Simulation summary

We ran rev-vdW-DF2 on intermetallic Sc3Au2Zn3 (P-62m) and found that its theoretical energy band gap is 0.00 eV.